DFT results

Ca2ZnAs2 [Cmc21] by r²SCAN -> density ρ 4.14 g/cm³, energy above the convex hull of competing phases -69 meV atom⁻¹, cohesive energy E$_c$ 3.44 eV per atom
rhombohedral SrThAs$_2$ [R$\bar{3}$m, rhombohedral] by r²SCAN -> density ρ 6.57 g/cm³, energy above the convex hull of competing phases -95 meV atom⁻¹, cohesive energy E$_c$ 4.99 eV per atom